{"compound": "Cd₄Sb₂S", "space_group": "I4/mmm", "method": "HSE06", "volume of the conventional unit cell (14 atoms) [Å³]": 390.2}
{"compound": "Zr₂TaC₂", "space_group": "C2/c", "method": "PBEsol", "volume of the conventional unit cell (Z = 4) [Å³]": 288.6}
{"compound": "SnSi6C7", "space_group": "I-4m2", "method": "GFN1-xTB (tight binding)", "volume of the conventional unit cell (Z = 2) [Å³]": 323.4}
{"compound": "ZnSiSbAs", "space_group": "I212121", "method": "PBEsol", "volume of the conventional unit cell (Z = 4) [Å³]": 385.5, "volume per atom [Å³]": 24.09}
{"compound": "Th8CdCu3", "space_group": "P422", "method": "SevenNet-0 (machine-learned potential)", "volume of the conventional unit cell [Å³]": 320.2, "number of formula units Z": 1, "volume per atom [Å³]": 26.69}
{"compound": "V₂Ga", "space_group": "Cmcm", "method": "PET-MAD-S 1.6 (machine-learned potential)", "volume of the conventional unit cell [Å³]": 163.1, "number of atoms in the cell": 12}
{"compound": "In₅P₂As₂Sb", "space_group": "C2", "method": "r2SCAN", "volume of the conventional unit cell [Å³]": 570.8, "number of formula units Z": 2}
{"compound": "Sn₂Ge₃SeTe₄", "space_group": "Imm2", "method": "PBEsol", "volume of the conventional unit cell [Å³]": 543.0, "number of formula units Z": 2}
{"compound": "Cs₃GeO₂F₃", "space_group": "I4cm", "method": "HSE06", "volume of the conventional unit cell (Z = 4) [Å³]": 841.0}
{"compound": "SrCaCoN₂", "space_group": "C2/m", "method": "r2SCAN", "volume of the conventional unit cell (Z = 4) [Å³]": 342.0}
{"compound": "Ba₄In₅GaSi₂", "space_group": "Imm2", "method": "PBEsol", "volume of the conventional unit cell (24 atoms) [Å³]": 750.2}
{"compound": "AuAgCo₆In₄", "space_group": "P3m1", "method": "PBEsol", "volume of the conventional unit cell [Å³]": 176.8, "number of formula units Z": 1, "volume per atom [Å³]": 14.74}
{"compound": "Mg₅Se₃S₂", "space_group": "C2/m", "method": "r2SCAN+rVV10", "volume of the conventional unit cell [Å³]": 383.2, "number of atoms in the cell": 20, "volume per atom [Å³]": 19.16}
{"compound": "NaSnAs", "space_group": "P3m1", "method": "PBEsol", "volume of the conventional unit cell [Å³]": 81.40, "number of atoms in the cell": 3}
{"compound": "BaPt₃Cu₂", "space_group": "P6/mmm", "method": "MACE-MPA-0 (machine-learned potential)", "volume of the conventional unit cell [Å³]": 111.3, "number of atoms in the cell": 6}
{"compound": "MgSc₂Te₄", "space_group": "R3̄m", "method": "r2SCAN+rVV10", "volume of the conventional unit cell (hexagonal axes, 21 atoms) [Å³]": 609.2, "volume per atom [Å³]": 29.01}
{"compound": "W2S3Se", "space_group": "Cm", "method": "GFN1-xTB (tight binding)", "volume of the conventional unit cell [Å³]": 207.9, "number of atoms in the cell": 12, "volume per atom [Å³]": 17.32}
{"compound": "Lu3TeSe2H3", "space_group": "R32", "method": "PET-OMAD-S (machine-learned potential)", "volume of the conventional unit cell (hexagonal axes) [Å³]": 433.6, "number of formula units Z": 3}
{"compound": "cadmium metasilicate (CdSiO₃)", "space_group": "R3̄c", "method": "HSE06", "volume of the conventional unit cell (hexagonal axes) [Å³]": 273.9, "number of atoms in the cell": 30}
{"compound": "rock-salt chromium monocarbide", "method": "LDA", "remark": "doubtful", "volume of the conventional unit cell [Å³]": 63.97, "number of formula units Z": 4}
{"compound": "Cd2Y4Au4ZnAgIn6", "space_group": "Imm2", "method": "HSE06", "volume of the conventional unit cell [Å³]": 804.9, "number of atoms in the cell": 36, "volume per atom [Å³]": 22.36}
{"compound": "GeSb2Se4", "space_group": "R3m", "method": "rev-vdW-DF2", "volume of the conventional unit cell (hexagonal axes, Z = 3) [Å³]": 544.1, "volume per atom [Å³]": 25.91}
{"compound": "Li2BaCaSb2", "space_group": "P-3m1", "method": "MACE-MPA-0 (machine-learned potential)", "volume of the conventional unit cell [Å³]": 167.6, "number of atoms in the cell": 6}
{"compound": "CaCoNiP₂", "space_group": "I4̄m2", "method": "PBEsol", "volume of the conventional unit cell [Å³]": 136.5, "number of atoms in the cell": 10}